Compound  Case  Theory  Remark  Result
Al–O glass (40 at.% Al and 60 at.% O)  interstitial C atom (C_i)  HSE  this method missed its lab check; a learned potential made the glass; often inside a band  σ[ε_vert(0→-1) − E_VBM] over sites 0.45 eV; σ[ε_vert(-1→-2) − E_VBM] over sites 0.49 eV
amorphous Al3O3N  interstitial N  HSE  this method missed its lab check in oxides; a learned potential made the glass; often inside a band  σ[ε_vert(-2→-3) − E_VBM] over sites 0.44 eV
amorphous Al2SiO5  In on Al's site  HSE  this method missed its lab check; a learned potential made the glass; HSE06 spreads holes too much in silica  σ[ε_vert(-1→0) − E_VBM] over sites 0.58 eV; σ[ε_vert(-2→-1) − E_VBM] over sites 0.56 eV
Hf–O glass (33.3 at.% Hf and 66.7 at.% O)  Hf-site Ti (Ti_Hf)  HSE  this method missed its lab check; a learned potential made the glass  σ[ε_vert(0→-1) − E_VBM] over sites 0.20 eV; σ[ε_vert(-1→0) − E_VBM] over sites 0.14 eV; σ[ε_vert(-2→-1) − E_VBM] over sites 0.16 eV
In–Ga–Zn–O glass (14.3 at.% In, 14.3 at.% Ga, 14.3 at.% Zn and 57.1 at.% O)  Ga-site B (B_Ga)  HSE  this method missed its lab check; a learned potential made the glass; only 3 of 6 sites gave a value  σ[ε_vert(+1→0) − E_VBM] over sites 0.20 eV
Al–Mg–O glass (28.6 at.% Al, 14.3 at.% Mg and 57.1 at.% O)  Al-site B (B_Al)  HSE  this method missed its lab check; a learned potential made the glass; only 3 of 6 sites gave a value  σ[ε_vert(-1→0) − E_VBM] over sites 0.23 eV
amorphous ZrO2  Os on Zr's site  HSE  this method missed its lab check; a learned potential made the glass  σ[ε_vert(+2→+1) − E_VBM] over sites 0.43 eV; σ[ε_vert(+1→+2) − E_VBM] over sites 0.37 eV; σ[ε_vert(+1→0) − E_VBM] over sites 0.37 eV; σ[ε_vert(0→+1) − E_VBM] over sites 0.36 eV; σ[ε_vert(0→-1) − E_VBM] over sites 0.28 eV; σ[ε_vert(-1→0) − E_VBM] over sites 0.34 eV
amorphous Ta2O5  Co on Ta's site  HSE  this method missed its lab check; a learned potential made the glass  σ[ε_vert(0→-1) − E_VBM] over sites 0.66 eV; σ[ε_vert(-1→-2) − E_VBM] over sites 0.53 eV; σ[ε_vert(-2→-3) − E_VBM] over sites 0.22 eV; σ[ε_vert(-3→-2) − E_VBM] over sites 0.19 eV
amorphous La2Si2O7  Yb on La's site  HSE  this method missed its lab check; a learned potential made the glass; only 2 of 6 sites gave a value  σ[ε_vert(+1→0) − E_VBM] over sites 0.04 eV
amorphous Y2O3  Bi on Y's site  HSE  this method missed its lab check; a learned potential made the glass; only 3 of 6 sites gave a value  σ[ε_vert(0→-1) − E_VBM] over sites 0.26 eV
Ti–O glass (33.3 at.% Ti and 66.7 at.% O)  O-site C (C_O)  HSE  this method missed its lab check; a learned potential made the glass  σ[ε_vert(+1→+2) − E_VBM] over sites 0.31 eV; σ[ε_vert(+1→0) − E_VBM] over sites 0.21 eV; σ[ε_vert(0→+1) − E_VBM] over sites 0.33 eV; σ[ε_vert(-2→-1) − E_VBM] over sites 0.36 eV
Si–N–O glass (36.4 at.% Si, 18.2 at.% N and 45.5 at.% O)  Si-site Co (Co_Si)  HSE  this method missed its lab check in oxides; a learned potential made the glass; HSE06 spreads holes too much in silica; only 3 of 6 sites gave a value  σ[ε_vert(-1→0) − E_VBM] over sites 0.30 eV